BaYCuTe3 [Cmcm], V_Cu, under the most favorable growth conditions for the defect | r2SCAN+rVV10 with HSE06 band edges | formation energy with Fermi level in mid gap 0.00 eV
ordered Hf0.5Zr0.5O2 [Pc], (H_i–F_O) defect complex, alloy in an ordered configuration | HSE06 hybrid DFT | metastable transition level above valence band (-1/-2) 4.90 eV | metastable transition level below conduction band (-1/-2) 0.69 eV
Ta2Nb4AuBi [Cmcm] | r2SCAN meta-GGA | formation energy 0.0 eV/atom
ordered CsNpSe0.5S1.5 [P3m1] | r2SCAN+rVV10 | energy above hull 0.0 meV/atom | cohesive energy 4.81 eV/atom | density 6.09 g/cm³
Co3NiCu2 [P4mm], (001) plane strained biaxially by +0.5% | PBEsol+DMFT | theoretical band gap 0.0 eV
tetragonal CuGaTe2(110) on a cubic InAs(110) substrate | r2SCAN+rVV10 (remark: this method missed its lab check) | conduction offset (film less substrate) 1.09 eV
CsHf2V3O12 [R-3c] | r2SCAN+U | formation energy -2.9 eV/atom
Y3Mg3RhAu2 [P-62m] | r2SCAN meta-GGA | mean Bader basin volume (Y) 17.1 Å³ | mean Bader basin volume (Mg) 7.7 Å³ | mean Bader basin volume (Rh) 45.0 Å³ | mean Bader basin volume (Au) 39.7 Å³
zircon-type HfSiO4, He interstitial migration, neutral charge state | CCSD(T) embedded in RPA+ (remark: this method missed its lab check) | migration barrier (along [0 0 1]) 0.06 eV
Zn3BeSe4 [I-42m], Se_Zn, Wyckoff 4d, x = 0, y = 0.5, z = 0.25 | r2SCAN with HSE06 band edges (remark: further charges may be stable) | transition level above valence band (-1/-2) 2.02 eV | transition level below conduction band (-1/-2) 0.96 eV
Na2SrI4 [C2/m] | SCAN (remark: doubtful: it includes the strain energy of another functional's geometry) | formation energy -1.8 eV/atom
YScCu2 [Amm2] | r2SCAN meta-GGA | states at the Fermi level per eV per atom of its element (Y 4d) 1.15 | states at the Fermi level per eV per atom of its element (Sc 3d) 1.21 | states at the Fermi level per eV per atom of its element (Cu 3d) 0.072
HfFeGe [Pnma] | r2SCAN meta-GGA | magnetisation 0.51 T | spin polarisation at Fermi level -20 %
MgWPd6 [P4/mmm] | r2SCAN meta-GGA | mean Bader basin volume (Mg) 5.5 Å³ | mean Bader basin volume (W) 13.7 Å³ | mean Bader basin volume (Pd) 16.8 Å³
Ni3PtO6 [P21/c] | r2SCAN+U | magnetisation 0.47 T | spin polarisation at Fermi level 100 %
HfCoZnAl [F-43m] | r2SCAN meta-GGA | states at the Fermi level per eV per atom of its element (Hf 5d) 0.15 | states at the Fermi level per eV per atom of its element (Co 3d) 0.38 | states at the Fermi level per eV per atom of its element (Zn 3d) 0.007 | states at the Fermi level per eV per atom of its element (Al 3p) 0.077